First-principles data

We ran PET-OMat-S (machine-learned potential) on RbLiSe (P4/nmm) and found that its volume of the conventional unit cell is 163.4 Å³, its number of formula units Z is 2 and its volume per atom is 27.24 Å³.